Calculated properties

| Compound | Space group | Functional | Unit cell volume [Å³] | Number of formula units Z |
|---|---|---|---|---|
| monoclinic Sc5HfN5 | #12 | r²SCAN | 275.4 | 2 |